Computed values

With r²SCAN, we obtain for MgGa12 [Im-3] a conventional cell volume (26 atoms) of 470.7 Å³. Calculations on SnPbGe2 [R3m] with LAK yield a conventional cell volume (hexagonal axes, Z = 3) of 391.3 Å³. Calculations on GeSi6C [Cm] with PET-OMat-S (machine-learned potential) yield a conventional cell volume (16 atoms) of 284.4 Å³ and a volume per atom of 17.77 Å³. Calculations on NbOF2 [P4/mmm] with r²SCAN yield a conventional cell volume of 64.07 Å³ and a number of atoms in the cell of 4. Calculations on KScPb2O6 [Amm2] with PW91 yield a conventional cell volume of 330.1 Å³ and a number of formula units Z of 2. Calculations on Nb2Sn3S6Se4 [P3m1] with r2SCAN+rVV10 yield a conventional cell volume (15 atoms) of 341.6 Å³. Calculations on TaP [P-6m2] with PBEsol yield a conventional cell volume of 31.06 Å³ and a number of formula units Z of 1. Calculations on cubic SiP2O7 [Pa-3] with vdW-DF-cx yield a conventional cell volume of 454.0 Å³, a number of formula units Z of 4 and a volume per atom of 11.35 Å³.